Task: estimate the rigid-ion Morse (force field) result for Mg4 O7 Zn3 (I4/mmm) (-1.5% (001) biaxial strain).
Answer: energy relative to the unstrained cell 4.710 meV/atom and mean in-plane stress, positive in tension -5.610 GPa

Q: What does r2SCAN give for F3 K3 O3 Te1 (R3) (+3% (0001) biaxial strain, out-of-plane dimension fixed) (remark: doubtful: two programs disagree under PBEsol)?
A: The energy relative to the unstrained cell is 7.555 meV/atom.

Task: estimate the PBEsol result for ordered Mg₀.₇₅Hg₀.₂₅Se (P4̄3m) (+0.8% (111) biaxial strain).
Answer: energy relative to the unstrained cell 0.838 meV/atom and mean in-plane stress, positive in tension 0.641 GPa

Task: estimate the LDA result for Cd1 Mg1 P4 Si2 (I4̄) (+1.2% (001) biaxial strain).
Answer: energy relative to the unstrained cell 1.720 meV/atom and mean in-plane stress, positive in tension 1.085 GPa

Task: estimate the PBEsol result for As1 In1 Se1 Zn1 (R3m) (+0.5% (0001) biaxial strain).
Answer: energy relative to the unstrained cell 0.275 meV/atom and mean in-plane stress, positive in tension 0.575 GPa

Q: What does PBEsol give for La2Sn2O7 (Fd-3m) (+1.5% uniaxial strain along [110])?
A: The energy relative to the unstrained cell is 1.961 meV/atom and the uniaxial stress, positive in tension is 3.120 GPa.

Q: What does r2SCAN give for silica (I4̄2d) ([110] axis strained uniaxially by +1%)?
A: The energy relative to the unstrained cell is 0.225 meV/atom and the uniaxial stress, positive in tension is 0.497 GPa.

Q: What does r2SCAN give for Hf1 Mo2 N4 V1 (P3m1) (-1% (0001) biaxial strain)?
A: The energy relative to the unstrained cell is 3.828 meV/atom and the mean in-plane stress, positive in tension is -6.042 GPa.

Task: estimate the r²SCAN+D4 result for Al3 Ga1 O8 Zn2 (R3̄m) (+2.4% (0001) biaxial strain).
Answer: energy relative to the unstrained cell 14.42 meV/atom and mean in-plane stress, positive in tension 9.744 GPa

Q: What does r2SCAN give for Al1 As2 In3 P2 (Amm2) ([001] axis strained uniaxially by +0.5%)?
A: The energy relative to the unstrained cell is 0.125 meV/atom and the uniaxial stress, positive in tension is 0.313 GPa.

Q: What does GFN1-xTB (tight binding) give for Pb1 Pt7 (Fm3̄m) (-1% (110) biaxial strain)?
A: The energy relative to the unstrained cell is -0.025 meV/atom and the mean in-plane stress, positive in tension is -0.424 GPa.

Q: What does HISS give for Al1 B4 N4 P1 (R3m) (under +1.2% shear between [112̄0] and [11̄00])?
A: The energy relative to the unstrained cell is 0.755 meV/atom and the shear stress is 2.594 GPa.